compound & symmetry & system & method & remark & result & observed \\
\hline
Pt$_2$CsB$_2$ & C2/m & - & r2SCAN & - & interband imaginary permittivity ε″ at 3 eV 4.4; interband imaginary permittivity ε″ at 5 eV 5.2 & - \\
ZnPt$_5$V$_4$ & P4/mmm & - & r2SCAN & - & C11 439 GPa; C12 41.9 GPa; C13 147 GPa; C33 362 GPa; C44 134 GPa; C66 63.0 GPa & - \\
NaSH & P2$_1$/m & conduction-band electrons & HSE06 + SOC & - & thermopower at 900 K for a doping level of 1e+18 cm⁻³ -512 μV K⁻¹; thermopower at 900 K for a doping level of 1e+19 cm⁻³ -316 μV K⁻¹; thermopower at 900 K for a doping level of 1e+20 cm⁻³ -145 μV K⁻¹ & - \\
Ga$_2$RuMg$_3$ & Immm & - & r2SCAN & - & reflectivity at 450 nm 47 %; reflectivity at 550 nm 49 %; reflectivity at 633 nm 56 %; reflectivity at 650 nm 56 % & - \\
Zn5TeSe4 & R3m & (11-23) surface, ending in Te over Zn and, on the other side, ending in Zn over Se, Zn, Se, Zn, Se, Zn and Se & r2SCAN & - & avg. surface energy γ$_s$ 0.46 J/m²; mean surface stress (f$_{xx}$ + f$_{yy}$)/2 (tension positive) 0.2 N/m & - \\
Y4C2BiSb & P-6m2 & - & r2SCAN & - & ⟨ε$_2$^inter⟩ (800–2500 nm) 16 & - \\
Mg3B7O13S & I-4c2 & - & r2SCAN & - & energy separation to the next valence band of the same spin 0.00 eV; energy separation between the spin-up and spin-down valence-band maxima 0.24 eV & - \\
ThTl$_2$I$_4$Br$_2$ & C2/m & - & r²SCAN+rVV10 shifted to the HSE06 gap & - & long-wavelength limit of the optical refractive index n$_∞$ 2.15; optical dielectric constant 4.63; refractive index at 589 nm 2.25; long-wavelength refractive-index anisotropy 0.068; 589 nm birefringence 0.084; Abbe number V$_d$ 15 & - \\
VIn$_2$MgO$_6$ & P1 & - & r²SCAN+U & - & main component V$_{zz}$ of the EFG tensor at Mg 0.82 ×10²¹ V/m²; (V$_{xx}$ − V$_{yy}$)/V$_{zz}$ at the Mg site 0.54; Mg quadrupolar coupling constant C$_Q$ (absolute value) 3.95 MHz; Mg NQR frequency ν$_{NQR}$ (highest line) 1.13 MHz; main component V$_{zz}$ of the EFG tensor at V 6.78 ×10²¹ V/m²; (V$_{xx}$ − V$_{yy}$)/V$_{zz}$ at the V site 0.11 & - \\
Hg$_3$MgS$_4$ & R3m & - & revTPSS & doubtful: it includes the strain energy of another functional's geometry & heat of formation -0.42 eV/atom & - \\
AlVO4 & C2/m & - & r²SCAN shifted to the HSE06 gap & - & long-wavelength limit of the optical refractive index n$_∞$ 2.17; optical dielectric constant 4.73; refractive index at 589 nm 2.27; long-wavelength refractive-index anisotropy 0.144; 589 nm birefringence 0.167; Abbe number V$_d$ 17 & - \\
Ta1.5Ti0.5GaC & P63/mmc & random alloy & r2SCAN & - & energy of mixing -31.4 meV atom⁻¹; ΔH$_{mix}$/[x(1 − x)] -0.335 eV per shared site; mass density 11.19 g/cm^3; V/V$_{Vegard}$ − 1 -0.2 % & - \\
La3GaP & C2/m & - & r²SCAN+rVV10 & - & DOS at E$_F$ 0.72 per eV per atom & - \\
NaCu2SbCl6 & R-3 & - & r²SCAN+rVV10 & - & occupied Cl 3p band center relative to the valence band maximum -3.93 eV & - \\
Al3SbSe2 & Immm & at 0.5 GPa & HSE06 & - & frequency of the lowest Γ-point optical mode (negative values denote imaginary frequencies) -58.38 1/cm & - \\
InLuSe$_2$ & R3m & +1% biaxial strain in the (0001) plane, other dimensions held & PBEsol & - & frequency of the lowest Γ-point optical mode (negative values denote imaginary frequencies) 43.55 1/cm & - \\
AgLaBaSe$_2$S & Cmcm & sulfur vacancy defect (Vac$_{\mathrm{S}}$), in the growth that favours it most & r²SCAN+rVV10 with HSE06 band edges & further charges may be stable & formation energy (E$_F$ = E$_g$/2) 2.54 eV & - \\
Pb3Nb2O8 & R-3m & - & SG4 & - & calculated bandgap energy 2.93 eV & Pb3Nb2O8 (phase not stated): band gap 2.72 eV \\
TaCrO$_4$ & I4$_1$md & (100) slab & r2SCAN & - & VBM depth below vacuum 6.49 eV & - \\
Ni$_2$Mg$_5$Y & Immm & - & r2SCAN & - & main component V$_{zz}$ of the EFG tensor at Y 8.96 ×10²¹ V/m²; (V$_{xx}$ − V$_{yy}$)/V$_{zz}$ at the Y site 0.06; main component V$_{zz}$ of the EFG tensor at Ni -0.99 ×10²¹ V/m²; (V$_{xx}$ − V$_{yy}$)/V$_{zz}$ at the Ni site 0.86; Ni quadrupolar coupling constant C$_Q$ (absolute value) 3.86 MHz; Ni NQR frequency ν$_{NQR}$ (highest line) 2.16 MHz & - \\
Cu$_2$CsAtCl$_2$ & P2$_1$/m & - & r²SCAN+rVV10 & - & Cu quadrupolar coupling constant C$_Q$ (absolute value) 15.3 MHz; Cu NQR frequency ν$_{NQR}$ (highest line) 7.96 MHz; main component V$_{zz}$ of the EFG tensor at At 78.2 ×10²¹ V/m²; (V$_{xx}$ − V$_{yy}$)/V$_{zz}$ at the At site 0.34 & - \\
Ag$_2$Sc$_2$La & P4/mbm & - & r2SCAN & - & 5d orbital population per La atom (occupied states) 2.7; band center ε_5d − E$_F$ of occupied La states -1.19 eV; 4f orbital population per La atom (occupied states) 0.1; band center ε_4f − E$_F$ of occupied La states -0.99 eV; 3d orbital population per Sc atom (occupied states) 1.7; band center ε_3d − E$_F$ of occupied Sc states -1.26 eV & - \\
Ag$_5$LaS$_4$ & C2/m & - & r2SCAN & - & C44 6.2 GPa; C55 22.2 GPa; C66 10.2 GPa; C15 -13.0 GPa; C25 -5.1 GPa; C35 -6.0 GPa & - \\
Ga$_7$Pt$_4$La$_3$ & C2/m & - & r²SCAN+rVV10 & - & mass density 10.29 g/cm^3; energy relative to competing phases 60 meV atom⁻¹; cohesive energy 5.12 eV/atom; electronic density of states at the Fermi level N(E$_F$) 0.51 per eV per atom & - \\
Cs2Se4S & P-1 & - & r²SCAN+rVV10 & - & E_above_hull 30 meV atom⁻¹; cohesive energy 2.93 eV/atom; mass density 4.32 g/cm^3 & - \\
Cu$_2$Ca$_5$ & C2/c & - & r2SCAN & - & G 11.1 GPa; Young's modulus of elasticity 29.2 GPa; Poisson ratio 0.32; mass density 2.49 g/cm^3; inverse volume compressibility 26.4 GPa; universal anisotropy index (5G_V/G$_R$ + K$_V$/K$_R$ − 6) 1.0 & - \\
ZnSeO$_4$ & Cmcm & - & r2SCAN & - & mean Bader effective charge Q$_B$ of Zn 1.47 e; mean Bader effective charge Q$_B$ of Se 2.99 e; mean Bader effective charge Q$_B$ of O -1.12 e & - \\
crystalline HfAlC2 on amorphous HfO2 with 7 O/nm² between them & - & - & r2SCAN & a learned potential made the glass & work function Φ of the detached electrode 5.650 eV & - \\
ZnCuSe$_2$ & R3m & - & r2SCAN & - & Drude plasma frequency 3.64 eV; root mean square (RMS) electron velocity on the Fermi surface 4.88 ×10⁵ m/s; λ × ρ$_0$ 18.7 ×10⁻¹⁶ Ω m²; minimum plasma energy ħω_p 3.20 eV; largest principal plasma frequency 3.85 eV; ρλ product along the best axis 16.6 ×10⁻¹⁶ Ω m² & - \\
Rh$_2$MnO$_4$ & Fd$\bar{3}$m & - & HSE06 & - & calculated E$_g$^dir 2.72 eV & - \\
Al$_3$Pd$_3$Mg & R$\bar{3}$m & - & r2SCAN & - & interband imaginary permittivity ε″ at 0.5 eV 38; interband imaginary permittivity ε″ at 0.75 eV 22; interband imaginary permittivity ε″ at 1 eV 11; interband imaginary permittivity ε″ at 1.25 eV 9.3; interband imaginary permittivity ε″ at 1.5 eV 7.9; interband imaginary permittivity ε″ at 2 eV 3.1 & - \\
Al$_5$P$_4$Sb & I$\bar{4}$ & - & GFN1-xTB (tight binding) & - & frequency of the lowest Γ-point optical mode (negative values denote imaginary frequencies) 91.39 1/cm & - \\